Experiment gives KOs2O6 (β-pyrochlore, approximate) a Sommerfeld coefficient of 71.01 mJ/(mol K²).
Experiments find that Ni0.7641Al0.2359 has a Sommerfeld coefficient of 7.62 mJ/(mol K²).
Experiment gives In (tetragonal) a Sommerfeld coefficient of 1.67 mJ/(mol K²).
Experiments find that Ir has a Sommerfeld coefficient of 3.14 mJ/(mol K²).
Experiment gives CaFe2As2 a Sommerfeld coefficient of 5.4 mJ/(mol K²).
Experiment gives CeSb (in 10 T magnetic field, estimated from 2-5 K data) a Sommerfeld coefficient of 13 mJ/(mol K²).
Experiments find that MgB2 (polycrystal) has a Sommerfeld coefficient of 2.529 mJ/(mol K²).
Experiments find that Rh has a Sommerfeld coefficient of 4.65 mJ/(mol K²).
Experiments find that Th has a Sommerfeld coefficient of 4.69 mJ/(mol K²).
Experiment gives Zr (normal state, high-purity sample) a Sommerfeld coefficient of 2.8 mJ/(mol K²).
Experiment gives Ni0.7475Al0.2525 a Sommerfeld coefficient of 8.401 mJ/(mol K²).
Experiments find that UPt3 has a Sommerfeld coefficient of 400 mJ/(mol K²).
Experiment gives LaNiCu4 (polycrystal, Haucke compound) a Sommerfeld coefficient of 10.08 mJ/(mol K²).
Experiments find that CeRh2Si2 (normal state, extrapolated to 0 K) has a Sommerfeld coefficient of 21 mJ/(mol K²).
Experiments find that YBa2Cu3O7 (normal state, oxygen-deficient (7-x, x not stated), large uncertainty from phonon subtraction) has a Sommerfeld coefficient of 16 mJ/(mol K²).
Experiment gives Zn (hcp) a Sommerfeld coefficient of 0.66 mJ/(mol K²).
Experiments find that Cd (hexagonal) has a Sommerfeld coefficient of 0.69 mJ/(mol K²).
Experiments find that Co1.015Si has a Sommerfeld coefficient of 3.32 mJ/(mol K²).
Experiments find that Zn has a Sommerfeld coefficient of 0.65 mJ/(mol K²).
Experiments find that Fe (fit including spin-wave term) has a Sommerfeld coefficient of 4.9 mJ/(mol K²).
Experiments find that Zn has a Sommerfeld coefficient of 0.654 mJ/(mol K²).
Experiment gives Nb0.75Mo0.25 (Im-3m, bcc) a Sommerfeld coefficient of 4.52 mJ/(mol K²).
Experiment gives Ti0.2Ta0.8S2 (linear fit, low-temperature points deviate upward) a Sommerfeld coefficient of 0.999 mJ/(mol K²).
Experiments find that Nb2PdS5 (polycrystal, nominal composition, Pd content may deviate) has a Sommerfeld coefficient of 41.752 mJ/(mol K²).
Experiments find that Cd (low-temperature linear term, rough value) has a Sommerfeld coefficient of 0.711 mJ/(mol K²).
Experiment gives CeCoIn5 (P4/mmm, HoCoGa5 type) a Sommerfeld coefficient of 289.8 mJ/(mol K²).
Experiments find that La6Ni6P17 (I-43m, polycrystal) has a Sommerfeld coefficient of 45 mJ/(mol K²).
Experiment gives CePt4Ge12 (Im-3, filled skutterudite) a Sommerfeld coefficient of 105.1 mJ/(mol K²).
Experiment gives W a Sommerfeld coefficient of 1.01 mJ/(mol K²).
Experiment gives YB6 (approximate, extrapolated) a Sommerfeld coefficient of 2.52 mJ/(mol K²).
Experiments find that Ce3PtIn11 (normal state, extrapolated to 0 K) has a Sommerfeld coefficient of 1210 mJ/(mol K²).
Experiments find that CeCu2Si2 (I4/mmm, ThCr2Si2 type, approximate, low-temperature normal state) has a Sommerfeld coefficient of 1000 mJ/(mol K²).